GaIn$_2$AsSb$_2$ (Imm2) by DFT-PBEsol => volume of the conventional unit cell (Z = 2) 363.9 Å³, volume per atom 30.33 Å³
SnHg$_2$GeAs$_4$ (Fmm2) by DFT-r2SCAN => volume of the conventional unit cell 865.2 Å³, number of formula units Z 4, volume per atom 27.04 Å³
Pt$_{12}$CrMn$_3$ (Im-3m) by DFT (LDA) => volume of the conventional unit cell (32 atoms) 452.8 Å³
Zn$_2$Pd$_3$AgCa$_4$ (C2) by DFT-r2SCAN => volume of the conventional unit cell (Z = 2) 435.9 Å³, volume per atom 21.79 Å³
IrNi$_5$Co$_6$ (Cmmm) by DFT-r2SCAN => volume of the conventional unit cell 265.0 Å³, number of formula units Z 2
AlLa$_3$C$_3$ (Pnma) by r²SCAN+D4 => volume of the conventional unit cell (28 atoms) 514.1 Å³
Ti$_6$C$_5$Sb (P6$_3$/mmc) by DFT-r2SCAN => volume of the conventional unit cell 279.4 Å³, number of atoms in the cell 24, volume per atom 11.64 Å³
Pb$_3$SnTe$_4$ (Pm-3m) by PBE+rVV10L => volume of the conventional unit cell 271.9 Å³, number of formula units Z 1
KFr$_2$As (P6$_3$/mmc) by r²SCAN+rVV10 => volume of the conventional unit cell 362.5 Å³, number of atoms in the cell 8
B$_2$NAs (R3m) by GFN1-xTB (tight binding) => volume of the conventional unit cell (hexagonal axes, 12 atoms) 116.7 Å³, volume per atom 9.726 Å³
SnSi$_5$Ge$_6$ (Cm) by DFT-PBE => volume of the conventional unit cell 553.8 Å³, number of formula units Z 2
cubic Mn$_7$CdO$_{12}$ by DFT-r2SCAN => volume of the conventional unit cell (40 atoms) 398.0 Å³, volume per atom 9.950 Å³
AuWSe3 (P21/m) by r²SCAN+rVV10 => volume of the conventional unit cell (Z = 16) 1779 Å³, volume per atom 22.24 Å³
AgCuCoSn (R3m) by DFT-PBEsol => volume of the conventional unit cell (hexagonal axes, 24 atoms) 357.4 Å³
SrRbSb (P4/nmm) by DFT-HSE06 => volume of the conventional unit cell 277.1 Å³, number of formula units Z 2
Sc4SiPS2 (Cmme) by DFT-PBEsol => volume of the conventional unit cell (32 atoms) 577.4 Å³
Al$_3$Ta$_5$ (I4/mcm) by DFT-PBEsol => volume of the conventional unit cell 534.8 Å³, number of formula units Z 4
Sr4Cu4Si3Ge5 (Cm) by DFT-r2SCAN => volume of the conventional unit cell 644.4 Å³, number of formula units Z 2
Sn$_2$CuBa (Cmcm) by PET-OMat-S (machine-learned potential) => volume of the conventional unit cell (16 atoms) 447.2 Å³, volume per atom 27.95 Å³
WYN$_3$ (R3c) by PET-OMat-S+D3(BJ) (machine-learned potential) => volume of the conventional unit cell (hexagonal axes) 363.8 Å³, number of atoms in the cell 30
Al$_3$Cu$_2$CoZrScLi (Pm) by BEEF-vdW => volume of the conventional unit cell 144.4 Å³, number of formula units Z 1, volume per atom 16.05 Å³
Cd$_2$MgBeTe$_2$Se$_2$ (Cmm2) by DFT-PBEsol => volume of the conventional unit cell 437.2 Å³, number of formula units Z 2
Cd₃SSeTe (P3m1) by PET-OMat-S+D3(BJ) (machine-learned potential) => volume of the conventional unit cell (Z = 1) 176.3 Å³
Ag$_3$Cl$_5$ (C2/m) by DFT-r2SCAN => volume of the conventional unit cell 387.7 Å³, number of formula units Z 2
WLaBaKO$_6$ (F-43m) by DFT-r2SCAN => volume of the conventional unit cell (40 atoms) 634.0 Å³
ScTe (P6$_3$/mmc) by DFT-r2SCAN => volume of the conventional unit cell 203.2 Å³, number of formula units Z 4
GaAu$_3$Ca$_2$ (Cm) by BEEF-vdW => volume of the conventional unit cell (12 atoms) 279.0 Å³
La$_2$Se$_3$ (P2$_1$/m) by r²SCAN+rVV10 => volume of the conventional unit cell 323.2 Å³, number of atoms in the cell 10, volume per atom 32.32 Å³
ZnCaC$_2$O$_6$ (R-3) by MACE-MPA-0 (machine-learned potential) => volume of the conventional unit cell (hexagonal axes, 30 atoms) 335.2 Å³, volume per atom 11.18 Å³
Li$_2$AsPSe$_4$ (Cm) by DFT-r2SCAN => volume of the conventional unit cell 343.7 Å³, number of formula units Z 2, volume per atom 21.48 Å³
AlGa$_2$Ti (I4/mmm) by DFT-r2SCAN => volume of the conventional unit cell (8 atoms) 122.6 Å³
FeSi-type MnSi by DFT-HSE06 (remark: doubtful) => volume of the conventional unit cell (8 atoms) 101.1 Å³